First-principles data

When As at the Te position (site 1 of 2) in Hf4SnSe8Te2 (P3m1) (1 in 6) is calculated with rVV10, the substitutional energy is 0.91 eV.
When Ba at the Ca position in CaHfPd6 (P4/mmm) (1 in 4) is calculated with r2SCAN, the substitutional energy is 1.00 eV.